First-principles data

## Mg2SeTe [P4/mmm]
GGA-PBEsol results
cell volume: 92.49 Å³
number of atoms in the cell: 4